α-Ga2O3
functional: MACE-MPA-0 (machine-learned potential)
volume of the unit cell (hexagonal axes): 298.8 Å³
number of atoms in the cell: 30

Ti3V3GeSi2 [P-62m, hexagonal]
functional: PET-OMat-S (machine-learned potential)
volume of the unit cell: 133.2 Å³
number of atoms in the cell: 9

ZrTaTi6 [Amm2, orthorhombic]
functional: r2SCAN+SOC
volume of the unit cell: 289.0 Å³
number of atoms in the cell: 16

ThMn12-type TiBe12
functional: vdW-DF3-opt2
volume of the unit cell (26 atoms): 219.7 Å³
volume per atom: 8.450 Å³